r2SCAN+rVV10 run on hexagonal Ga3InSe4 (P63mc) finished: conventional cell volume = 411.2 Å³, number of formula units Z = 2, volume per atom = 25.70 Å³
SevenNet-l3i5 (machine-learned potential) run on CrFe5Ni (R3m) finished: conventional cell volume (hexagonal axes, Z = 3) = 236.3 Å³
r2SCAN+rVV10 run on CePuBr4 (P2/m) finished: conventional cell volume = 192.3 Å³, number of atoms in the cell = 6
r²SCAN run on BaInO2F (P4/mmm) finished: conventional cell volume (5 atoms) = 76.70 Å³, volume per atom = 15.34 Å³
LDA run on trigonal ordered CdS0.125Se0.875 (P3m1) finished: conventional cell volume = 434.4 Å³, number of atoms in the cell = 16
r²SCAN run on tetragonal In3Hg2Ag3Te8 (P-4) finished: conventional cell volume = 550.9 Å³, number of atoms in the cell = 16, volume per atom = 34.43 Å³
r2SCAN+rVV10 run on monoclinic C6H4O2NI (P21) finished: conventional cell volume = 345.0 Å³, number of atoms in the cell = 28
WC run on trigonal B2AsSb (P3m1) finished: conventional cell volume = 64.42 Å³, number of formula units Z = 1